Simulation summary

## Ge3TaC (Pm-3m)
OFR2 results
unit-cell volume: 76.00 Å³
number of formula units Z: 1